{"compound": "monoclinic CoCu₂TeO₆", "space_group": "#15", "method": "HSE06 hybrid DFT", "largest sphere-integrated Co moment magnitude [Bohr magnetons]": 2.56, "largest sphere-integrated Cu moment magnitude [Bohr magnetons]": 0.75}
{"compound": "Na5Np3O12", "space_group": "P-62m", "method": "HSE06 hybrid DFT", "largest sphere-integrated Np moment magnitude [Bohr magnetons]": 0.89}
{"compound": "monoclinic MnCoBi₂O₆", "space_group": "#15", "method": "HSE06 hybrid DFT", "largest sphere-integrated Mn moment magnitude [Bohr magnetons]": 2.74, "largest sphere-integrated Co moment magnitude [Bohr magnetons]": 2.59}
{"compound": "tetragonal PaGeSe", "space_group": "#139", "method": "HSE06 hybrid DFT", "largest sphere-integrated Pa moment magnitude [Bohr magnetons]": 0.89}